Simulation summary

| Compound | Symmetry | System | Theory | Result |
|---|---|---|---|---|
| Li1 S1 Se1 Y1 | R3m, no. 160 | - | PBEsol | minimum optical phonon frequency ω_min at the Γ point (imaginary modes negative) 135.7 cm^-1; average ε∞ 6.729; static refractive index n(0) averaged over directions 2.594; birefringence (ne − no) -0.243 |
| N2 P1 S1 Ti4 | P-6m2, no. 187 | - | PBEsol | minimum optical phonon frequency ω_min at the Γ point (imaginary modes negative) 154.9 cm^-1; ρph(300 K) in the ab plane 18.59 μΩ·cm; phonon contribution to the c-axis resistivity at room temperature 20.02 μΩ·cm; electron-phonon interaction constant lambda 0.305; electron mean free path λ (300 K) 7.933 nm |
| Ga3 Sr2 Zn1 | Cm, no. 8 | - | PBEsol | minimum optical phonon frequency ω_min at the Γ point (imaginary modes negative) 77.49 cm^-1; electron-phonon interaction constant lambda 0.358; electron mean free path λ (300 K) 6.892 nm |
| KYS2 | R-3m | - | PBEsol | minimum optical phonon frequency ω_min at the Γ point (imaginary modes negative) 106.3 cm^-1; average ε∞ 5.011; static refractive index n(0) averaged over directions 2.238; birefringence (ne − no) -0.300 |
| B2 Ga2 P3 Sb1 | R3m, no. 160 | - | r²SCAN | minimum optical phonon frequency ω_min at the Γ point (imaginary modes negative) 72.22 cm^-1 |
| RbGeSbBr6 | P312 | - | r²SCAN | minimum optical phonon frequency ω_min at the Γ point (imaginary modes negative) -62.54 cm^-1; average ε∞ 3.801; static refractive index n(0) averaged over directions 1.950 |
| Ta2Au | Fmmm | on the lattice of Ta2Pd | PBEsol | minimum optical phonon frequency ω_min at the Γ point (imaginary modes negative) 79.78 cm^-1 |
| Cd3 Mg1 S3 Se1 | P3m1, no. 156 | - | r²SCAN | minimum optical phonon frequency ω_min at the Γ point (imaginary modes negative) 30.50 cm^-1; phonon thermal conductivity perpendicular to the c-axis at room temperature 8.762 W/m-K |
| Al1 Co2 La1 | R-3m, no. 166 | - | PET-OMat-S (machine-learned potential) | minimum optical phonon frequency ω_min at the Γ point (imaginary modes negative) 82.57 cm^-1 |
| Ba2SeH2 | P-3m1 | at 8 GPa | r2SCAN+D4 | minimum optical phonon frequency ω_min at the Γ point (imaginary modes negative) 84.06 cm^-1; average ε∞ 4.585; static refractive index n(0) averaged over directions 2.141; birefringence (ne − no) -0.008 |
| Cd4SSe2Te | Pmm2 | - | LDA | minimum optical phonon frequency ω_min at the Γ point (imaginary modes negative) 27.14 cm^-1 |
| Co6 Mn1 Sc4 Ti1 | P-3m1, no. 164 | - | PET-OMat-S (machine-learned potential) | minimum optical phonon frequency ω_min at the Γ point (imaginary modes negative) 91.33 cm^-1 |
| hcp Au | P63/mmc, no. 194 | - | SevenNet-0 (machine-learned potential) | minimum optical phonon frequency ω_min at the Γ point (imaginary modes negative) 34.68 cm^-1 |
| W3MoS4Te4 | P3m1 | -3% biaxial strain in the (0001) plane | PET-OMAD-S+D3(BJ) (machine-learned potential) | minimum optical phonon frequency ω_min at the Γ point (imaginary modes negative) 20.92 cm^-1 |
| Ge3 Y1 | Cmcm, no. 63 | uniaxial ε_[010] = +2%, ε⊥ = 0 | CHGNet 0.3.0 (machine-learned potential) | minimum optical phonon frequency ω_min at the Γ point (imaginary modes negative) -43.61 cm^-1 |
| As1 Be1 K1 | P-6m2, no. 187 | using the KBeP cell parameters | PBEsol | minimum optical phonon frequency ω_min at the Γ point (imaginary modes negative) 116.7 cm^-1 |
| Hf1 O4 Sn1 | Pmmm, no. 47 | - | HISS | minimum optical phonon frequency ω_min at the Γ point (imaginary modes negative) 68.44 cm^-1 |
| Au1 Ca2 P1 | R3m, no. 160 | - | PET-OMAD-S (machine-learned potential) | minimum optical phonon frequency ω_min at the Γ point (imaginary modes negative) 79.21 cm^-1; κl,avg (300 K) 0.995 W/m-K; phonon thermal conductivity perpendicular to the c-axis at room temperature 1.031 W/m-K; lattice thermal conductivity parallel to c (300 K) 0.921 W/m-K; average κL at room temperature (isotopically pure) 0.996 W/m-K |
| Hg3MgSe4 | R3m | - | r²SCAN | minimum optical phonon frequency ω_min at the Γ point (imaginary modes negative) 18.42 cm^-1 |
| Cr1 Sn4 | Im-3m, no. 229 | - | PBEsol | minimum optical phonon frequency ω_min at the Γ point (imaginary modes negative) -26.36 cm^-1 |
| cotunnite-type CaF2 | - | - | PBEsol | minimum optical phonon frequency ω_min at the Γ point (imaginary modes negative) 84.72 cm^-1 |
| rock-salt ScS | - | +3.6% strain applied along the [110] axis | HSEsol | minimum optical phonon frequency ω_min at the Γ point (imaginary modes negative) 325.8 cm^-1 |
| ZrTi2CuIn2 | I4/mmm | - | PBEsol | minimum optical phonon frequency ω_min at the Γ point (imaginary modes negative) 65.47 cm^-1 |
| Ba2 Bi1 Nb1 O6 | C2/m, no. 12 | - | MACE-MPA-0+D3(BJ) (machine-learned potential) | minimum optical phonon frequency ω_min at the Γ point (imaginary modes negative) 47.83 cm^-1 |